Within r2SCAN+D4, La2GeI2 (R-3m, No. 166) is found to have a shear modulus μ of 12 GPa and an elastic modulus of 31 GPa.
Within DFT (r2SCAN), Ba2Sr2Pt3 (C2/m, No. 12) is found to have an average Bader charge of Ba of 1.19 e, an average Bader charge of Sr of 1.25 e and an average Bader charge of Pt of -1.63 e.